| crystal | symmetry | method | remark | result |
|---|---|---|---|---|
| single-layer MoSe2/Ag(111) | - | r2SCAN+rVV10 | - | work of adhesion W_adh for rigid separation 0.711 J/m^2; interfacial separation d_int 2.76 angstrom; work function Φ of the contact 4.52 eV; change in vacuum level upon adsorption of the 2D material -0.274 eV |
| C6H12N3OP | R3m | r2SCAN+rVV10 | - | E_form -0.2 eV atom⁻¹ |
| Ca3ScHf2As6 | C2/m, No. 12 | r²SCAN | - | EFG Vzz (Sc) -0.62 ×10²¹ V/m²; asymmetry parameter of the electric field gradient at Sc 0.00; absolute value of the nuclear quadrupole coupling constant of scandium 3.27 MHz; highest-frequency Sc NQR line 0.701 MHz; EFG Vzz (Hf) -3.20 ×10²¹ V/m²; asymmetry parameter of the electric field gradient at Hf 0.01 |
| Na2CoFeF8 | Cmmm, No. 65 | r2SCAN+U shifted to the HSE06 gap | - | a-axis refractive index at 589 nm 1.60; RI at 589 nm (along b) 1.44; refractive index n in the crystallographic c direction at λ = 589 nm 1.52 |
| Tl3Bi2CrTe6 | C2/m, No. 12 | r2SCAN+rVV10 | - | EFG Vzz (Bi) 1.61 ×10²¹ V/m²; asymmetry parameter of the electric field gradient at Bi 0.61; absolute value of the nuclear quadrupole coupling constant of bismuth 16.4 MHz; highest-frequency Bi NQR line 2.66 MHz; EFG Vzz (Cr) 0.63 ×10²¹ V/m²; asymmetry parameter of the electric field gradient at Cr 0.07 |
| CoSn3Br3 | P2_1/m, No. 11 | r2SCAN+rVV10 | the magnetic order is undecided | net magnetic moment μ 0.1 μB/atom |
| ZnAu2(CN)8·8H2O | P-1, No. 2 | r2SCAN+rVV10 | - | m*_DOS (electrons) 4.6 mₑ; conduction-band effective DOS at 300 K 2.5e+20 cm⁻³; splitting between the lowest and second-lowest conduction bands 0.11 eV; effective mass of holes 37 mₑ; hole density-of-states effective mass 14 mₑ; effective density of states in the valence band at 300 K 1.4e+21 cm⁻³ |
| SrMn6O12 | C2/m, No. 12 | r2SCAN+U | - | me* along b 1.4 mₑ; electron m* at 2° relative to the a axis 13 mₑ |
| RbSrSi2NH6F22 | P1, No. 1 | derived from DFT (r2SCAN) | - | Eg (r2SCAN starting point of G0W0) 4.65 eV |
| Bi5Al3Br12 | R-3c, No. 167 | r2SCAN+rVV10 | - | dE_g/dP 3.9 meV/GPa; theoretical band-gap deformation potential dE_g/d ln V -0.07 eV; theoretical derivative of the smallest direct gap with respect to ln V -0.22 eV; K 19.2 GPa |
| Zr2GeSiSe2 | P-4m2 | r²SCAN | - | average partial charge on zirconium by Bader partitioning 1.73 e; average partial charge on germanium by Bader partitioning -0.72 e; average partial charge on silicon by Bader partitioning -0.53 e; average partial charge on selenium by Bader partitioning -1.10 e |
| SnSi7 | Cmm2, No. 35 | GFN1-xTB (tight binding) | - | atomic volume 24 Å^3/atom |